| formula | symmetry | method | result |
|---|---|---|---|
| yttrium ruthenium silicide (YRuSi) | Pnma | r²SCAN | cell volume V (12 atoms) 214.2 Å³; volume per atom 17.85 Å³ |
| Ti₇Co₆Sn₇ intermetallic | R3 | r²SCAN | cell volume V (hexagonal axes, Z = 3) 1083 Å³ |